Computed values

TaVO4 (P2/c) was studied in r2SCAN+U, where its bulk modulus equals 220 GPa.
Within r2SCAN, FeCoPd4 (C2/m) is found to have a bulk modulus of 180 GPa.
Cu2InGa3 (P-4m2) was studied in r2SCAN, where its bulk modulus equals 84 GPa.
Within r2SCAN, SrAuZn2Ga (I4mm) is found to have a bulk modulus of 68 GPa.
Within r2SCAN, SrTl2P2 (P6_3/mmc) is found to have a bulk modulus of 47 GPa.
Within MACE-MPA-0 (machine-learned potential), Sr4SbBiO (I4mm) is found to have a bulk modulus of 40 GPa.
Within r2SCAN, TiIr6Al5 (Immm) is found to have a bulk modulus of 249 GPa.
Co4Pt (I4/m) was studied in r2SCAN, where its bulk modulus equals 206 GPa.